With r²SCAN, we obtain for FeIr3 (space group I4/mmm) a ħω_p (intraband, unscreened) of 5.53 eV, a lowest principal unscreened plasma frequency of 4.69 eV, a plasmonic figure of merit −ε′/ε″ at 633 nm of 0.12, a solar absorptance αs (opaque) of 30 %, a visible light transmission (VLT) through a 10 nm film of 8 % and a spectral width of the indefinite-permittivity range of 0.00 eV.
Calculations on ThBeSn (space group P63/mmc) with r²SCAN yield a ħω_p (intraband, unscreened) of 2.83 eV, a lowest principal unscreened plasma frequency of 2.71 eV, a first (lowest) plasmon energy of 14.59 eV, a solar absorptance αs (opaque) of 47 %, a visible light transmission (VLT) through a 10 nm film of 29 % and a spectral width of the indefinite-permittivity range of 0.00 eV.
With LDA, we obtain for Zr5TaSi4 (space group P4/m) (remark: doubtful: it includes the strain energy of another functional's geometry) a formation energy from the elements of -0.91 eV per atom.
Calculations on Ti2Pt2InSb (space group I-42d) with GGA-PBEsol (remark: doubtful) yield a me* of 0.69 m₀.